Simulation summary

formula; space group; functional; result
Na2MnGe2Se6; #140; DFT-PBEsol; "cell volume V 1114 Å³; number of formula units Z 4; volume per atom 25.31 Å³"
Pd2InTe; #187; DFT-r2SCAN; "unit-cell volume 82.75 Å³; number of formula units Z 1; volume per atom 20.69 Å³"